{"compound": "tetragonal K5Te3", "space_group": "I4/m", "method": "r2SCAN+rVV10 and r2SCAN", "hole Frohlich coupling": 4.87, "hole polaron binding [meV]": 86, "mean longitudinal polar phonon [meV]": 16}